Task: estimate the r2SCAN with HSE06 band edges result for a magnesium dopant on a copper site (Mg$_{Cu}$) in AgCuIn$_{2}$S$_{4}$ (I-42m, No. 121) (optimal growth conditions for forming the defect) (remark: further charges may be stable).
Answer: defect formation energy with E$_{F}$ halfway between the VBM and CBM 0.07 eV

Task: estimate the r²SCAN result for Zn$_{2}$SnGeN$_{4}$(110) (Pmn2$_{1}$, No. 31) (top layer GeN, then ZnN).
Answer: isotropic surface stress f (tensile positive) -0.9 N/m